DFT results

compound; symmetry; functional; result
CaPdRuSi2; I-4m2; HSE06; "volume of the unit cell 167.8 Å³; number of formula units Z 2"
half-Heusler MnNiSb; No. 216; MACE-MPA-0 (machine-learned potential); "volume of the unit cell 207.7 Å³; number of formula units Z 4; volume per atom 17.31 Å³"
tetragonal Ta4Si3; No. 127; r2SCAN; volume of the unit cell (42 atoms) 651.0 Å³
tetragonal Mo5Nb2; No. 139; r2SCAN+SOC; "volume of the unit cell 227.5 Å³; number of atoms in the cell 14"